Calculated properties

We ran HSE06 on Br on Se's site in Sr4Se3S (P4/mmm) (site 1c at 0.5 0.5 0) and found that its transition level above valence band (+1/0) is 3.05 eV and its transition level below conduction band (+1/0) is 0.05 eV.
When Tl6OsF12 (P-1) is calculated with r2SCAN, the site moments (Os) is 0.99 μB.
We ran EAM (force field) on Pt2Au3 (R-3m) and found that its volume is 17 Å³/atom.
We ran r2SCAN on V3AuC2 (P63/mmc) and found that its permittivity at 633 nm (ε1) is -6.6 and its permittivity at 633 nm (ε2) is 24.